| formula | space group | functional | result |
|---|---|---|---|
| S2Sb | No. 12 | rev-vdW-DF2 | volume of the unit cell (Z = 8) 561.8 Å³ |
| CCdSc2 | No. 194 | r²SCAN | volume of the unit cell (8 atoms) 147.6 Å³ |
| HfO8V3 | No. 71 | PET-OMat-S (machine-learned potential) | volume of the unit cell 262.1 Å³; number of atoms in the cell 24; volume per atom 10.92 Å³ |
| AgGaTe2 | I-42d | LDA | volume of the unit cell 459.5 Å³; number of atoms in the cell 16; volume per atom 28.72 Å³ |
| AlTaTiW | No. 216 | EAM (force field) | volume of the unit cell 282.1 Å³; number of formula units Z 4 |
| BiNa5Se4 | No. 71 | r²SCAN+rVV10 | volume of the unit cell 547.2 Å³; number of atoms in the cell 20 |
| AgAuCuNaS2 | No. 129 | r²SCAN | volume of the unit cell 227.8 Å³; number of formula units Z 2; volume per atom 18.98 Å³ |
| TiIrCo4 | F-43m | PET-OMat-S (machine-learned potential) | volume of the unit cell 293.7 Å³; number of formula units Z 4; volume per atom 12.24 Å³ |
| F3W | No. 167 | HSE06 | volume of the unit cell (hexagonal axes) 376.3 Å³; number of atoms in the cell 24 |
| Fe5Na3O9 | No. 15 | r²SCAN+rVV10 | volume of the unit cell 837.8 Å³; number of atoms in the cell 68 |
| Ge3Se4 | No. 12 | GGA-PBEsol | volume of the unit cell 312.6 Å³; number of atoms in the cell 14; volume per atom 22.33 Å³ |
| InSnTe3 | No. 162 | r²SCAN+D3(BJ) | volume of the unit cell (Z = 2) 345.2 Å³ |
| Cr4MgO8 | No. 166 | MACE-MPA-0 (machine-learned potential) | volume of the unit cell (hexagonal axes, 39 atoms) 438.0 Å³ |
| Pb2S6SnTi | No. 38 | AM05 | volume of the unit cell (20 atoms) 566.7 Å³ |
| GaPtTi4 | No. 97 | r²SCAN | volume of the unit cell (Z = 2) 199.9 Å³; volume per atom 16.66 Å³ |
| Ca2OS | No. 166 | GGA-PBEsol | volume of the unit cell (hexagonal axes) 212.1 Å³; number of atoms in the cell 12; volume per atom 17.68 Å³ |
| Mn3Sn2TaV2 | No. 38 | PET-OMat-S (machine-learned potential) | volume of the unit cell 248.9 Å³; number of formula units Z 2 |
| BiGaSe2 | No. 15 | r²SCAN | volume of the unit cell (Z = 4) 413.5 Å³ |
| CuNd2O4 | No. 139 | GGA-PBE | volume of the unit cell 182.6 Å³; number of atoms in the cell 14; volume per atom 13.04 Å³ |
| GeSe3Zn | No. 21 | r²SCAN+rVV10 | volume of the unit cell 487.4 Å³; number of atoms in the cell 20 |
| NbV6 | No. 148 | r²SCAN | volume of the unit cell (hexagonal axes) 293.4 Å³; number of formula units Z 3 |
| GeMn5 | No. 11 | r²SCAN | volume of the unit cell 344.9 Å³; number of atoms in the cell 24 |
| BC31P4Si28 | No. 215 | r²SCAN | volume of the unit cell 656.6 Å³; number of atoms in the cell 64 |
| Pt2GaSn2 | P63/mmc | r²SCAN | volume of the unit cell 204.3 Å³; number of formula units Z 2 |
| Li2PdSe2 | No. 36 | GGA-PBEsol | volume of the unit cell 359.3 Å³; number of formula units Z 4; volume per atom 17.97 Å³ |
| Mg16NiO48Ti15 | No. 146 | r²SCAN | volume of the unit cell (hexagonal axes, Z = 3) 2429 Å³ |
| S3SeWZr | No. 156 | rev-vdW-DF2 | volume of the unit cell 123.5 Å³; number of formula units Z 1 |
| Ni3O5Zr | No. 29 | r²SCAN+U | volume of the unit cell 746.6 Å³; number of atoms in the cell 72 |
| C2SnZnZr4 | No. 187 | PET-OMat-S (machine-learned potential) | volume of the unit cell (Z = 1) 141.4 Å³ |
| Ir3Si4W | No. 11 | r²SCAN | volume of the unit cell (Z = 4) 452.8 Å³ |
| ScPd2Al3 | P6/mmm | r²SCAN | volume of the unit cell 99.54 Å³; number of formula units Z 1 |
| ClFeNaO6 | No. 149 | LDA+U | volume of the unit cell (Z = 1) 93.12 Å³ |